{"formula": "calcium borohydride borate (Ca3(BH4)3(BO3))", "sg": "Cmc21", "xc": "r²SCAN", "conduction-band effective mass [m₀]": 0.96}
{"formula": "Ni2IrZn", "sg": "Pmm2", "xc": "r²SCAN", "atomisation energy per atom including spin-orbit effects [eV atom⁻¹]": 4.37}
{"formula": "RbYZnCl6", "sg": "P-31c", "xc": "r²SCAN+rVV10", "hole eff. mass (ab plane) [m₀]": 6.7}
{"formula": "Hf3Co8In", "sg": "P3m1", "xc": "r²SCAN", "D(EF) with spin-orbit interaction [per eV per atom]": 0.95}
{"formula": "Ta6WMo5", "sg": "Immm", "xc": "r²SCAN", "distance between the nearest tantalum and molybdenum atoms [Å]": 2.78, "distance between the nearest tantalum and tungsten atoms [Å]": 2.79}
{"formula": "Ca2Fe2CP2", "sg": "C2/m", "xc": "r²SCAN", "elastic stiffness constant C46 [GPa]": 2.4}
{"formula": "MnRh4AuGa2", "sg": "P4/mmm", "xc": "r²SCAN", "elastic stiffness constant C11 [GPa]": 301, "elastic stiffness constant C12 [GPa]": 121, "elastic stiffness constant C13 [GPa]": 176, "elastic stiffness constant C33 [GPa]": 256, "elastic stiffness constant C44 [GPa]": 100, "elastic stiffness constant C66 [GPa]": 47.0}
{"formula": "Ti3TaW", "sg": "C2/m", "xc": "r²SCAN", "mean atomic volume [Å3/atom]": 17}